Simulation summary

According to DFT-r2SCAN, the 121Sb Mössbauer spectrum of Sr2Pd4AuSb3 (space group P-4m2) has a mean isomer shift against InSb of 1.11 mm/s.
At the DFT-r2SCAN level, recoil-free γ-ray resonance absorption by antimony-121 in Hf10AgSb5 (space group #97) shows a mean isomer shift against InSb of 2.50 mm/s.
At the DFT-r2SCAN level, recoil-free γ-ray resonance absorption by antimony-121 in La2Ir3CuSb4 (space group #115) shows a mean isomer shift against InSb of 2.09 mm/s.